Simulation summary

[r2SCAN meta-GGA] NpNi2Na2Se4 in P-1: mean atomic volume = 22.1 A^3/atom
[r2SCAN with the gap of HSE06, with independent particles] ZrCaRbF7 in Cmcm: k (film, λ = 365 nm) = 0.00, film refractive index at 365 nm = 1.47
[r2SCAN meta-GGA] AuAgTe in P2_1/c: calculated energy gap = 0.00 eV
[r2SCAN meta-GGA] SnGe4Si in Imm2: mean atomic volume = 24.2 A^3/atom
[r2SCAN meta-GGA] CsNH2SO3 in P21/c: vibrational contribution to the free energy at 50 K = 144 meV/atom, vibrational contribution to the free energy at 100 K = 140 meV/atom, vibrational contribution to the free energy at 200 K = 128 meV/atom, vibrational contribution to the free energy at 298 K = 109 meV/atom, vibrational contribution to the free energy at 600 K = 26 meV/atom, vibrational contribution to the free energy at 1000 K = -131 meV/atom
[r2SCAN meta-GGA] hexagonal GaN, defect pair of C substituting for N and Mn substituting for Ga: association energy ((C_N–Mn_Ga)[+1] formed from C_N[0] + Mn_Ga[+1], positive means attraction) = 1.89 eV, association energy ((C_N–Mn_Ga)[0] formed from C_N[-1] + Mn_Ga[+1], positive means attraction) = 1.17 eV, association energy ((C_N–Mn_Ga)[-1] formed from C_N[-1] + Mn_Ga[0], positive means attraction) = 0.44 eV, association energy ((C_N–Mn_Ga)[-2] formed from C_N[-1] + Mn_Ga[-1], positive means attraction) = -0.91 eV
[r2SCAN meta-GGA] Pd3Y2 in Cmce: interband contribution to ε2 at 3 eV = 13, interband contribution to ε2 at 5 eV = 7.7
[r2SCAN meta-GGA] SnAu2 in I4/mmm: Au 5d PDOS at EF (states/eV/Au atom) = 0.076, Sn 5s PDOS at EF (states/eV/Sn atom) = 0.10, Sn 5p PDOS at EF (states/eV/Sn atom) = 0.36